We ran r²SCAN+U on orthorhombic NpMoO₄ in Cmmm, No. 65 and found that its energy above hull is 171 meV/atom and its density is 8.24 g/cm³. When monoclinic W₂NiPt₈ in C2/m, No. 12 is calculated with r2SCAN meta-GGA, the elastic constant (C46) is -2.9 GPa. When triclinic NaAmP₂S₆ in P-1, No. 2 is calculated with r2SCAN meta-GGA, the nearest neighbours (P–S) is 2.01 Å, the nearest neighbours (Am–S) is 2.85 Å and the nearest neighbours (Na–S) is 2.86 Å. When monoclinic YPd₈Au₂ in C2/m, No. 12 is calculated with r2SCAN meta-GGA, the electrons per atom (filled shells, Y 4d) is 1.9, the band centre from the Fermi level (filled shells, Y 4d) is -2.80 eV, the electrons per atom (filled shells, Pd 4d) is 9.4, the band centre from the Fermi level (filled shells, Pd 4d) is -2.26 eV, the electrons per atom (filled shells, Au 5d) is 9.7 and the band centre from the Fermi level (filled shells, Au 5d) is -3.94 eV. When tetragonal CdHgSe₂ in I-42d, No. 122 is calculated with DFT (PBEsol), the calculated band gap is 0.00 eV. We ran r²SCAN+rVV10 on orthorhombic GdSI in Pmmn, No. 59 and found that its bulk over shear modulus is 1.52, its longitudinal sound speed is 2.79 km/s, its transverse sound speed is 1.65 km/s, its mean sound speed is 1.83 km/s, its Debye temperature is 167 K and its minimum lattice thermal conductivity is 0.32 W/(m K). We ran HSE06 hybrid DFT on rhombohedral TlTbTe₂ in R-3m, No. 166 and found that its undoped conductivity over relaxation time (a, 600 K) is 0.00088 ×10¹⁸ per Ω m s, its undoped conductivity over relaxation time (a, 900 K) is 0.031 ×10¹⁸ per Ω m s, its undoped conductivity over relaxation time (c, 600 K) is 0.00088 ×10¹⁸ per Ω m s and its undoped conductivity over relaxation time (c, 900 K) is 0.031 ×10¹⁸ per Ω m s. When monoclinic TiVW₄ in C2/m, No. 12 is calculated with r2SCAN meta-GGA, the plasma frequency is 5.36 eV, the rms Fermi velocity is 4.51 ×10⁵ m/s, the resistivity times mean free path is 8.80 ×10⁻¹⁶ Ω m², the lowest plasma frequency is 5.10 eV, the highest plasma frequency is 5.70 eV and the resistivity times mean free path along best axis is 8.18 ×10⁻¹⁶ Ω m². When monoclinic V₃OF₁₁ in Pc, No. 7 is calculated with HSE06 hybrid DFT, the sizes of the largest moments within atomic spheres (V) is 0.75 μB. When rhombohedral potassium bifluoride in R-3m, No. 166 is calculated with r²SCAN shifted to the HSE06 gap, the refractive index at 589 nm (across c) is 1.29 and the refractive index at 589 nm (along c) is 1.33. In the lab, KHF2 (I4/mcm) shows a refractive index of 1.354 (single crystal, at 589 nm, in the basal plane) and a refractive index of 1.342 (single crystal, at 589 nm, along c). We ran r2SCAN meta-GGA on MgSn3Sb4 in Pm-3m and found that its phonon-limited resistivity at 300 K along the best direction in r2SCAN is 49.78 μΩ cm, its ratio of the highest to the lowest resistivity by direction in r2SCAN is 1.00, its phonon-limited resistivity at 77 K by Ziman's formula in r2SCAN is 11.11 μΩ cm, its rise of the phonon-limited resistivity with temperature at 300 K in r2SCAN is 0.341 % per K, its Drude lifetime of the electrons at 300 K in r2SCAN is 3.2 fs and its plasma energy in r2SCAN is 5.58 eV. We ran r²SCAN+U on rhombohedral Na₂LiCrCl₆ in R3, No. 146 and found that its nearest neighbours (Cr–Cl) is 2.36 Å, its nearest neighbours (Li–Cl) is 2.49 Å and its nearest neighbours (Na–Cl) is 2.74 Å. When SrHf0.5Ti0.5O3/Ba0.5Ca0.5TiO3 on Ba0.5Ca0.5TiO3(001) is calculated with a dielectric-dependent hybrid with spin–orbit coupling, the hole barrier from the first layer into the second is -0.514 eV, the calculated first layer's gap is 4.806 eV and the calculated second layer's gap is 3.390 eV. When cubic YNiRhIn in F-43m, No. 216 is calculated with r2SCAN meta-GGA, the electrons per atom (filled shells, In 5s) is 1.1, the band centre from the Fermi level (filled shells, In 5s) is -6.40 eV, the electrons per atom (filled shells, In 5p) is 2.3 and the band centre from the Fermi level (filled shells, In 5p) is -2.95 eV. When the (110) surface plane of monoclinic Cd₂Sn₂As₃P in C2, No. 5 (terminated by half a layer of Cd, with As beneath) is calculated with r²SCAN+rVV10, the mean surface energy is 0.79 J/m² and the mean tensile surface stress averaged over directions is 0.8 N/m. We ran r²SCAN+U on triclinic Ca₂FeWO₆ in P-1, No. 2 and found that its field gradient Vzz (W) is 7.61 ×10²¹ V/m² and its field gradient's asymmetry (W) is 0.86. When rock-salt TiC in Fm-3m is calculated with BEEF-vdW, the formation energy is -0.81 eV per atom. Measurements on it find a formation enthalpy of -185 kJ/mol (NaCl type, 298 K). We ran r2SCAN meta-GGA on Ca5Zn3 in I4/mcm (remark: has imaginary modes) and found that its most imaginary phonon frequency is -34 cm-1 and its highest phonon frequency is 186 cm-1. When electrons in cubic BaPtGe in P2₁3, No. 198 is calculated with HSE06 with spin–orbit coupling, the Seebeck coefficient at 600 K (doping 1e+18 per cm³) is 12 μV/K, the Seebeck coefficient at 600 K (doping 1e+19 per cm³) is 12 μV/K, the Seebeck coefficient at 600 K (doping 1e+20 per cm³) is 12 μV/K and the Seebeck coefficient at 600 K (doping 1e+21 per cm³) is 8 μV/K. We ran r2SCAN meta-GGA on orthorhombic Mg₄Te₃Se in Pmn2₁, No. 31 and found that its electronic permittivity by r2SCAN is 4.83. When Ag3Mg2(PO4)3 in C2/c is calculated with r2SCAN meta-GGA, the nearest neighbours (P–O) is 1.53 Å, the nearest neighbours (Mg–O) is 2.02 Å and the nearest neighbours (Ag–O) is 2.15 Å. When monoclinic Li₃Mg₂SbO₆ in C2/m, No. 12 is calculated with r2SCAN meta-GGA, the electron mass (normal to the bc plane) is 0.51 m_e, the electron mass (along b) is 0.52 m_e and the electron mass (along c) is 0.68 m_e. When Mn3Pd5 in Cmmm is calculated with r2SCAN meta-GGA, the magnetic moment is 0.53 μB per atom. When Mn2Li3Au3 in Pmmm is calculated with r²SCAN+SOC (remark: not the ground state), the magnetic moment is 1.05 μB per atom. When C2/c Bi2Se3O10(100) on P2/c InNbO4(110) is calculated with r²SCAN+rVV10 with HSE06 band edges, the valence offset (film less substrate) is -0.05 eV. When monoclinic Pb₂HgSn₃S₆ in C2/m, No. 12 is calculated with N12-SX, the onset of strong absorption (10 per μm) is 1.360 eV, the reflectance at 589 nm is 47.28 %, the refractive index at 589 nm is 4.833, the extinction coefficient at 589 nm is 1.626, the refractive index at 193 nm is 0.974 and the extinction coefficient at 193 nm is 2.091. We ran r²SCAN+U on rruffite (Ca₂Cu(AsO₄)₂·2H₂O) and found that its field gradient Vzz (Ca) is 1.49 ×10²¹ V/m², its field gradient's asymmetry (Ca) is 0.57, its quadrupole coupling size (Ca) is 1.47 MHz, its highest NQR line (Ca) is 0.304 MHz, its field gradient Vzz (Cu) is -18.6 ×10²¹ V/m² and its field gradient's asymmetry (Cu) is 0.22. When trigonal NbWMn₄ in P-3m1, No. 164 is calculated with r2SCAN meta-GGA (remark: doubtful: the average over energy may be far from the value at the Fermi level itself, and can even change the other way), the density of states within about 0.4 eV of the Fermi level is 1.311 states/eV per atom. We ran r2SCAN meta-GGA on cubic Hf₄C in Pm-3m, No. 221 and found that its formation energy is -0.32 eV per atom. When Ca2OTe in P4/nmm is calculated with PBEsol on HSE06 bands with spin–orbit coupling, the electron mobility at 300 K (mean over directions) is 79.74 cm²/(V s), the electron mobility at 300 K (in the basal plane) is 102.7 cm²/(V s) and the electron mobility at 300 K (along c) is 33.77 cm²/(V s). We ran WC on tetragonal CrMnAl in I4mm, No. 107 and found that its volume is 11.7 Å³ per atom. When a neutral missing O atom (v(O)) in palmierite-type Ba₃Nb₂O₈ (O-rich) is calculated with r2SCAN meta-GGA, the formation energy is 5.76 eV.